## Sr2Pb3 [P4/mbm]
r²SCAN results
wavelength (dip in reflectance): 440 nm
reflectance (dip in reflectance): 45 %

## Na2Ag2ThSe4 [C2/m]
r2SCAN+rVV10 results
electron effective mass: 0.45 m_e

## erbium titanate [Fd-3m]
r²SCAN results
rms displacement along one axis at 0 K (Er): 0.039 Å
rms displacement along one axis at 0 K (Ti): 0.045 Å
rms displacement along one axis at 0 K (O): 0.056 Å

## ordered KSn0.5Ge0.5As0.5Sb0.25P0.25 [Cm], SL with (m, n) = (1, 1)
r²SCAN results
formation energy: -0.39 eV/atom

## Ca2ScMn6Si6 [I4/mmm]
r²SCAN results
states at the Fermi level: 0.54 per eV per atom

## CsKZrS3 [C2/c]
HSE06 results
calculated band gap: 3.00 eV

## In4Sb3As [P-43m], at 600 K
r2SCAN+rVV10 results
frequency below which heat is carried (50%): 27 cm-1
frequency below which heat is carried (90%): 74 cm-1

## MgZr5Sb3 [P6_3/mcm]
r²SCAN results
volume: 21.6 Å³/atom